Simulation summary

C8H8O6Zn (space group C2/c, monoclinic) / r2SCAN + spin-orbit coupling / r2SCAN gap with the coupling 3.71 eV